Zr2PTe2 (R-3m, rhombohedral) was studied in r2SCAN, where its unit cell volume (hexagonal axes) equals 390.8 Å³ and its number of formula units Z equals 3. Within r2SCAN, InCrO3 (R3c, rhombohedral) is found to have a unit cell volume (hexagonal axes, Z = 6) of 329.1 Å³. Within HSE06, CsRbPdH2 (Cmcm, orthorhombic) is found to have a volume of the conventional unit cell of 521.7 Å³, a number of formula units Z of 4 and a volume per atom of 26.09 Å³. Within r²SCAN+rVV10, SbAsSe3 (Pnma) is found to have a unit cell volume (20 atoms) of 527.4 Å³ and a volume per atom of 26.37 Å³. SnGeSi4P8 (Pm, monoclinic) was studied in PET-OMAD-S (machine-learned potential), where its unit-cell volume equals 293.1 Å³ and its number of formula units Z equals 1. BaCaTiSe4 (P4/nbm, tetragonal) was studied in r²SCAN+SOC, where its cell volume equals 490.7 Å³ and its number of formula units Z equals 2. Within MACE-MPA-0 (machine-learned potential), TiGeCSi (P3m1, trigonal) (remark: doubtful: it relaxed to a cell whose proportions differ from the given one's by over 8%) is found to have a conventional cell volume (Z = 1) of 63.95 Å³. Within PBEsol, TaW3 (Cmmm) is found to have a volume of the unit cell of 128.5 Å³ and a number of atoms in the cell of 8. Within PBE, α-potassium acid fluoride is found to have a volume of the conventional unit cell of 227.7 Å³ and a number of atoms in the cell of 16. Within r²SCAN+rVV10, Rb2CaPaSe4 (P2/m, monoclinic) is found to have a volume of the unit cell (Z = 1) of 251.5 Å³. BaRh2GeP (Fmm2, orthorhombic) was studied in SOGGA, where its conventional cell volume equals 396.5 Å³ and its number of formula units Z equals 4. Sc2OsCu (Fm-3m, cubic) was studied in r2SCAN, where its volume of the conventional unit cell equals 265.1 Å³ and its number of formula units Z equals 4. Within PBE, Cr3Co3C (Fd-3m, cubic) is found to have a volume of the conventional unit cell of 1157 Å³ and a number of atoms in the cell of 112. AlMo3 (Fm-3m, cubic) was studied in LDA, where its cell volume (Z = 4) equals 235.7 Å³ and its volume per atom equals 14.73 Å³. Within r2SCAN, Li4LaNi2N3 (R-3m, rhombohedral) is found to have a cell volume (hexagonal axes, Z = 3) of 369.6 Å³. Within r2SCAN, marcasite-type ruthenium dinitride is found to have a unit cell volume of 54.06 Å³ and a number of atoms in the cell of 6.